monoclinic Na5SrTaP4 [Cc] was studied in DFT-r2SCAN, where its energy above hull equals 0.0 meV/atom, its cohesive energy equals 3.39 eV/atom, its density equals 3.06 g/cm³ and its formation energy with spin-orbit coupling equals -0.779 eV/atom.

Within r²SCAN with HSE06 band edges, a substitutional magnesium impurity at the silicon site in sinoite (disilicon dinitride oxide) is found to have a transition level above valence band (+4/+2) of 0.28 eV, a transition level below conduction band (+4/+2) of 6.33 eV, a transition level above valence band (-1/-2) of 2.52 eV and a transition level below conduction band (-1/-2) of 4.09 eV.

Within DFT-r2SCAN, normal spinel dimagnesium titanate is found to have a mean on site force constant (Mg) of 182 N/m, a mean on site force constant (Ti) of 528 N/m and a mean on site force constant (O) of 224 N/m.

Within r²SCAN+D3(BJ), tetragonal NaAgAl2S4 [I-4] (-1% biaxial strain in the (001) plane) is found to have a calculated smallest direct gap of 3.286 eV.

Within r²SCAN+rVV10, rhombohedral Swarts reagent (SbF3) [R3m] is found to have an energy of formation of -2.50 eV per atom. As measured, SbF3 (Ama2) has a formation enthalpy of -916.1 kJ/mol, or -2.374 eV/atom.

Within DFT-r2SCAN, monoclinic ScZr2 [C2/m] is found to have a reflectance (450 nm) of 60 %, a reflectance (550 nm) of 60 %, a reflectance (633 nm) of 59 % and a reflectance (650 nm) of 58 %.

monoclinic Ba5Cd2As4O2 [C2/m] was studied in r²SCAN+rVV10 shifted to the HSE06 gap, where its refractive index at 589 nm (at 21° from a) equals 3.41, its refractive index at 589 nm (along b) equals 3.50 and its refractive index at 589 nm (at 63° from c) equals 3.79.

Within r²SCAN+rVV10 with HSE06 band edges, P63mc CdBr2(0001) [4H polytype] on Fm-3m HfO2(111) is found to have a valence offset (film less substrate) of -0.126 eV and a conduction offset (film less substrate) of -1.67 eV.